Calculated properties

We ran PBEsol+D3(BJ) on Be8Se5O3 in Cm and found that its unit-cell volume (32 atoms) is 396.9 Å³.

We ran MACE-MPA-0 (machine-learned potential) on Al₂MoNi in Cmmm, No. 65 and found that its unit-cell volume (Z = 2) is 109.1 Å³.

When Ti2FePd9 in P4/mmm is calculated with EAM (force field), the unit-cell volume (Z = 1) is 181.6 Å³ and the volume per atom is 15.13 Å³.

We ran DFT-LDA on tin in Fmmm, No. 69 and found that its unit-cell volume (4 atoms) is 103.3 Å³.

We ran PET-OMat-S (machine-learned potential) on ZrRhPdCu in Pmmm, No. 47 and found that its unit-cell volume is 61.45 Å³ and its number of formula units Z is 1.

We ran DFT (PBE) on TiTa₂N₃ in P6̄m2, No. 187 and found that its unit-cell volume is 63.64 Å³ and its number of formula units Z is 1.

When Sc₃AlN₄ in P2/c, No. 13 is calculated with DFT (PBEsol), the unit-cell volume is 168.5 Å³ and the number of formula units Z is 2.

When CsAu(IO₃)₄ in I4̄, No. 82 is calculated with DFT (r2SCAN), the unit-cell volume (36 atoms) is 734.0 Å³ and the volume per atom is 20.39 Å³.

When sulfur mononitride in P2₁/c, No. 14 is calculated with r2SCAN+D3(BJ), the unit-cell volume is 130.3 Å³ and the number of atoms in the cell is 8.

When Rb2PbPBr in Cmmm is calculated with DFT (r2SCAN), the unit-cell volume (10 atoms) is 390.0 Å³.

We ran DFT (PBEsol) on rocksalt zinc telluride and found that its unit-cell volume is 181.2 Å³ and its number of atoms in the cell is 8.

When rocksalt indium(III) arsenide in Fm3̄m, No. 225 is calculated with DFT (PBE), the unit-cell volume is 190.2 Å³ and the number of atoms in the cell is 8.

We ran DFT (PBE) on ordered Mg₀.₈Zn₀.₂O in Immm, No. 71 and found that its unit-cell volume is 194.1 Å³ and its number of atoms in the cell is 20.

We ran MACE-MPA-0+D3(BJ) (machine-learned potential) on ordered ZrS₁.₅Se₀.₅ in P3̄m1, No. 164 and found that its unit-cell volume (12 atoms) is 273.4 Å³ and its volume per atom is 22.78 Å³.

We ran DFT (PBE) on willemite-II silicon nitride and found that its unit-cell volume is 275.7 Å³, its number of formula units Z is 4 and its volume per atom is 9.846 Å³.

When TaMo₂N₃ in P3m1, No. 156 is calculated with DFT (r2SCAN), the unit-cell volume is 247.4 Å³ and the number of atoms in the cell is 24.

When ilmenite-type MnSnO3 in R-3 is calculated with CHGNet 0.3.0 (machine-learned potential), the unit-cell volume (hexagonal axes) is 378.0 Å³, the number of formula units Z is 6 and the volume per atom is 12.60 Å³.

We ran PET-OMAD-S (machine-learned potential) on Ta₂ZrN₃ in P6̄2m, No. 189 and found that its unit-cell volume is 69.47 Å³, its number of atoms in the cell is 6 and its volume per atom is 11.58 Å³.

When C₁₂H₁₄N₄O₂ in P2₁/c, No. 14 is calculated with rVV10, the unit-cell volume (Z = 2) is 551.8 Å³.

We ran MS-PBEl on HfPdAgAl in F4̄3m, No. 216 and found that its unit-cell volume (Z = 4) is 268.8 Å³.

We ran CHGNet 0.3.0+D3(BJ) (machine-learned potential) on Rb₃CrO₃F₃ in R3, No. 146 and found that its unit-cell volume (hexagonal axes) is 552.2 Å³, its number of atoms in the cell is 30 and its volume per atom is 18.41 Å³.

When Cs2SnI6 in Fm-3m is calculated with PET-MAD-S 1.6+D3(BJ) (machine-learned potential), the unit-cell volume is 1549 Å³, the number of formula units Z is 4 and the volume per atom is 43.02 Å³.

When BaSn₂P₂ in R3̄m, No. 166 is calculated with r2SCAN+rVV10, the unit-cell volume (hexagonal axes, Z = 3) is 410.4 Å³.

We ran SevenNet-0 (machine-learned potential) on LaBS3 in P21/m and found that its unit-cell volume is 219.2 Å³ and its number of formula units Z is 2.